{"compound": "(001)-oriented In2OTi6 surface", "space_group": "C2/m, no. 12", "method": "r2SCAN meta-GGA", "work function Φ [eV]": 4.3}
{"compound": "Cu3As", "space_group": "Pm-3m", "method": "r²SCAN, harmonic", "r2SCAN frequency of the lowest optical mode at Γ (negative values denote imaginary frequencies) [cm⁻¹]": 116, "highest optical phonon frequency at the Gamma point calculated with r2SCAN without LO/TO splitting [cm⁻¹]": 196, "lowest cell-doubling phonon frequency (r2SCAN, negative if imaginary) [cm⁻¹]": 78, "largest imaginary phonon frequency (r2SCAN, given as negative, 0 if none) [cm⁻¹]": 0, "r²SCAN maximum phonon frequency ω_max [cm⁻¹]": 213, "mean phonon wavenumber at the r²SCAN level [cm⁻¹]": 131}
{"compound": "CNb2", "space_group": "P-3m1, no. 164", "method": "r2SCAN meta-GGA", "S11 + S12 at 0 K [1/TPa]": 2.00, "S13 at 0 K [1/TPa]": -0.56, "S33 at 0 K [1/TPa]": 2.62}
{"compound": "CCo2RuSc", "space_group": "P4/mmm, no. 123", "method": "PBEsol+DMFT", "maximum PM-phase persistent d-shell moment [Bohr magnetons]": 0.345, "largest unscreened (instantaneous) d-shell local moment [Bohr magnetons]": 1.486, "quasiparticle mass enhancement 1/Z": 1.709}
{"compound": "Cr3GaSe5", "space_group": "C2/m, no. 12", "method": "r2SCAN meta-GGA", "opposite-spin valence band edge below the VBM [eV]": 0.49, "CBM offset between the two spin channels [eV]": 0.74}
{"compound": "InAs0.875Sb0.125/AlSb heterojunction on a (001) InAs substrate", "method": "HSE06+SOC", "conduction band step from the first layer to the second layer [eV]": 1.35, "valence band step from the second layer to the first layer [eV]": -0.0634, "calculated band gap E_g of the first layer [eV]": 0.136, "calculated band gap E_g of the second layer [eV]": 1.42}
{"compound": "AsTb", "space_group": "Fm-3m, no. 225", "system": "free carriers (electrons)", "method": "r²SCAN+SOC", "remark": "The undoped crystal's own electrons and holes change the coefficient by 10 μV/K or more up to 10²⁰ per cm³ at 300 K, up to 10²¹ at 600 K and up to 10²¹ at 900 K, and the second set's often at heavier doping and lower temperature too. Those values hang on the overlap, and on giving electrons and holes the same relaxation time. r2SCAN can close a real gap. In the DFT code and without spin-orbit coupling, HSE06 gives these bands no gap", "Seebeck coefficient at 600 K and a carrier concentration of 1e+18 cm⁻³ [μV K⁻¹]": -14, "Seebeck coefficient at 600 K and a carrier concentration of 1e+19 cm⁻³ [μV K⁻¹]": -14, "Seebeck coefficient at 600 K and a carrier concentration of 1e+20 cm⁻³ [μV K⁻¹]": -16, "Seebeck coefficient at 600 K and a carrier concentration of 1e+21 cm⁻³ [μV K⁻¹]": -25}
{"compound": "ZrNbMn4", "space_group": "P-3m1", "system": "(10-10) surface, 12.5 Å film", "method": "r2SCAN meta-GGA", "mean nearest-neighbor separation [angstrom]": 2.618, "geometric slab thickness excluding atomic radii [angstrom]": 12.36, "shortest nearest-neighbor distance [angstrom]": 2.466}
{"compound": "C9H11Cd2NO13", "space_group": "P-1", "method": "r²SCAN+rVV10 shifted to the HSE06 gap", "energy at which direct absorption first reaches 1 per micrometre [eV]": 4.48, "calculated absorption onset relative to the band gap [eV]": 0.14, "energy at which direct absorption first reaches 10 per micrometre [eV]": 4.70, "linear absorption coefficient (direct transitions, 589 nm) [per μm]": 0.00, "photovoltaic efficiency limit of a 0.5 μm film from direct optical transitions [%]": 0.0}
{"compound": "HfAuIn", "space_group": "F-43m", "method": "HSE06 hybrid DFT", "calculated electronic band gap [eV]": 0.6}
{"compound": "MoP2V", "space_group": "Pmc2_1, no. 26", "method": "r2SCAN meta-GGA", "main component V_zz of the EFG tensor at V [×10²¹ V/m²]": 2.46, "(V_xx − V_yy)/V_zz at the V site": 0.56, "abs(C_Q) for V [MHz]": 3.09, "highest V NQR frequency [MHz]": 0.641, "main component V_zz of the EFG tensor at Mo [×10²¹ V/m²]": 6.78, "(V_xx − V_yy)/V_zz at the Mo site": 0.43}
{"compound": "1L-MoSeS/1L-MoSe2", "method": "r²SCAN+rVV10 with HSE06 band edges", "remark": "this method failed a lab check: barrier for holes", "valence band step from the top layer to the bottom layer [eV]": 0.640}
{"compound": "amorphous In2O3", "system": "interstitial Cl, mean over sites", "method": "HSE06 hybrid DFT", "remark": "this method missed its lab check; a learned potential made the glass; often inside a band", "vertical charge transition level above the VBM, charge 0 to -1 [eV]": 2.57, "unrelaxed charge transition level, energy below E_CBM, 0 → -1 in the 0 geometry [eV]": -0.39}
{"compound": "Ce2Sb", "space_group": "I4/mmm, no. 139", "system": "Mössbauer hyperfine parameters of 121Sb", "method": "r²SCAN+rVV10", "Sb isomer shift δ (vs. InSb) [mm/s]": 1.50, "antimony nuclear quadrupole coupling e²Qq [mm/s]": -0.88, "main component V_zz of the EFG tensor at Sb [×10²¹ V/m²]": 2.00, "(V_xx − V_yy)/V_zz at the Sb site": 0.00}
{"compound": "Nb2O7Tl4", "space_group": "P-3m1, no. 164", "method": "r²SCAN+rVV10", "average volume per atom [Å³ per atom]": 20}
{"compound": "BBrMg2N2", "space_group": "C2/c, no. 15", "system": "at a temperature of 600 K", "method": "r2SCAN meta-GGA", "a-axis lattice thermal conductivity of a single 100 nm grain [W/(m K)]": 2.3, "κ_L ∥ b (within one 100 nm grain) [W/(m K)]": 2.0, "c-axis lattice thermal conductivity of a single 100 nm grain [W/(m K)]": 1.8}
{"compound": "Zn2Mo3O8", "space_group": "P63mc", "method": "r2SCAN meta-GGA", "Frohlich mass (hole) [m_e]": 19}
{"compound": "BeTe2Zn", "space_group": "Pmn2_1, no. 31", "system": "Li substitutional on Zn", "method": "HSE06 hybrid DFT", "(0/-) charge transition level above the VBM [eV]": 0.06, "(0/-) charge transition level below the CBM [eV]": 2.51}
{"compound": "NaPZn", "space_group": "P4/nmm, no. 129", "system": "Pm substitutional on Na, growth conditions giving the lowest defect formation energy", "method": "r²SCAN with HSE06 band edges", "remark": "further charges may be stable", "formation energy in the +2 charge state with the Fermi level at the valence band maximum [eV]": 0.09, "formation energy in the +1 charge state with the Fermi level at the valence band maximum [eV]": 1.31, "formation energy in the 0 charge state with the Fermi level at the valence band maximum [eV]": 2.99, "formation energy in the -1 charge state with the Fermi level at the valence band maximum [eV]": 5.35}
{"compound": "BP", "space_group": "R-3m", "method": "r2SCAN meta-GGA", "electron polaron coupling constant α": 0.020, "electron polaron binding energy E_p [meV]": 1.6, "electron polaron effective mass [m_e]": 0.32, "hole Fröhlich parameter α_h": 0.015, "polaron binding energy for holes [meV]": 1.3, "effective mass of the hole polaron [m_e]": 0.26}
{"compound": "Hf3Sc", "space_group": "Pmm2, no. 25", "method": "r2SCAN meta-GGA", "density of states at the Fermi level [per eV per atom]": 0.65}
{"compound": "TlSr4Fe2O9", "space_group": "Fmm2", "method": "r²SCAN+U", "Fe–O nearest-neighbor distance [angstrom]": 1.90, "Tl–O nearest-neighbor distance [angstrom]": 2.09, "Sr–O nearest-neighbor distance [angstrom]": 2.50}
{"compound": "olivine-type LiLuO4Si", "method": "r2SCAN meta-GGA", "one-dimensional rms displacement of Li atoms at 298 K [angstrom]": 0.155, "one-dimensional rms displacement of Lu atoms at 298 K [angstrom]": 0.067, "one-dimensional rms displacement of Si atoms at 298 K [angstrom]": 0.068, "one-dimensional rms displacement of O atoms at 298 K [angstrom]": 0.086}
{"compound": "As2Cs2O8Th", "space_group": "I4_1/amd, no. 141", "method": "r²SCAN shifted to the HSE06 gap", "static refractive index n(0)": 1.70, "optical dielectric constant": 2.89, "n(589 nm)": 1.72, "double refraction at long wavelengths": 0.021, "refractive-index anisotropy at 589 nm": 0.022, "ν_d": 51}